We ran DFT (r2SCAN) on Al4Au3TiY2 (space group P-4m2) and found that its DOS(EF) is 0.45 per eV per atom.

We ran DFT (r2SCAN) on Cs2AgAuBr2Cl4 (space group Fmmm) and found that its harmonic mean of the directional hole effective masses is 0.317 mₑ and its mixing energy relative to Cs2AgAuCl6 and Cs2AgAuBr6 in the I4/mmm structure is 1.143 meV per atom.

We ran r2SCAN+rVV10 on the (10-17) surface of Ba2SeS (space group R-3m) (ending in half a plane of S over Ba) and found that its surface formation energy is 0.67 J m⁻².

When GaMnCuSe3 (space group Cm) is calculated with DFT (r2SCAN), the number of electrons in occupied 3d states per Cu atom is 9.8, the copper 3d band centre (filled states only, valence band top at zero) is -1.74 eV, the number of electrons in occupied 3d states per Mn atom is 5.3, the manganese 3d band centre (filled states only, valence band top at zero) is -3.37 eV, the number of electrons in occupied 4s states per Ga atom is 1.1 and the gallium 4s band centre (filled states only, valence band top at zero) is -8.00 eV.

We ran DFT (r2SCAN) on Al2Au3PdZr2 (space group P3m1) and found that its mean Zr Bader volume is 14.3 Å³, its mean Pd Bader volume is 22.1 Å³, its mean Au Bader volume is 25.4 Å³ and its mean Al Bader volume is 9.0 Å³.

When BaSi4O9 (space group P-6c2) is calculated with DFT (r2SCAN), the per cent change in a-axis length for a unit-cell volume change of 1 per cent is 0.38 and the relative change in cell parameter c (%) for a relative volume change of 1% is 0.24.

We ran r2SCAN+rVV10 on Ba6Te5S (space group C2/m) (at 300 K) and found that its ω at 50% κph accumulation (100 nm grains) is 44 cm^-1 and its ω at 90% κph accumulation (100 nm grains) is 84 cm^-1.

We ran DFT (r2SCAN) on InRu3Ta2 (space group P4/mmm) and found that its mass density is 13.5 g/cm³.

When Ba3Ti3O12B2 (space group P-62m) is calculated with hybrid DFT (HSE06), the calculated smallest direct gap is 4.15 eV.

We ran DFT-PBEsol on a neutral Au-on-Ag antisite in Au2AgCuIn2 (space group P-4m2) (24-atom cell, from the pure elements) and found that its formation enthalpy is -0.18 eV.

We ran r2SCAN+rVV10 on the AgRb2AsS4 (10-1) surface (space group P-1) (Ag termination above Rb2S2) and found that its energy of occupied surface states above the valence band maximum is 0.28 eV and its directionally averaged tensile surface stress is 0.0 N/m.

When ordered PtSSe0.5Te0.5 (space group P1) (P1 atomic arrangement with 58% mixed pairs) is calculated with hybrid DFT (HSE06) (remark: doubtful: it includes the strain energy of another functional's geometry), the relative energy vs. the Cm ordering with 46% heteroatomic pairs is -18.08 meV per atom.

We ran Boltzmann equation in the hybrid HSE06 on CaSi2B2O8 (space group P-3) (temperature: 300) and found that its directionally averaged HSE06 κL at 300 K is 13.1 W/mK, its HSE06-BTE phonon thermal conductivity at 300 K, minimised over all directions is 7.91 W/mK, its highest-to-lowest directional ratio of lattice thermal conductivity κl at 300 K obtained by solving the BTE with HSE06 is 1.99, its phonon ⟨Γ/ω⟩ at 300 K (HSE06, BTE) is 0.92 % and its HSE06 BTE fraction of phonon thermal conductivity arising from intermode tunneling at 300 K is 2.44 %.

When SbOF3 (space group P-1) is calculated with r2SCAN+rVV10, the shear modulus is 11.8 GPa, the tensile modulus is 30.6 GPa, the Poisson's ratio (μ) is 0.30, the mass density is 4.23 g/cm³, the K is 17.3 GPa and the A^U is 3.6.

We ran HSEsol on B19 PdTi (space group Pmma) and found that its heat of formation is -0.60 eV/atom.

We ran DFT (r2SCAN) on Zn4Cu7Pd (space group P-1) and found that its number of electrons in occupied 4d states per Pd atom is 9.6, its mean energy of the filled palladium 4d states measured from the Fermi level is -3.35 eV, its number of electrons in occupied 3d states per Cu atom is 9.8, its mean energy of the filled copper 3d states measured from the Fermi level is -3.12 eV, its number of electrons in occupied 3d states per Zn atom is 10 and its mean energy of the filled zinc 3d states measured from the Fermi level is -7.76 eV.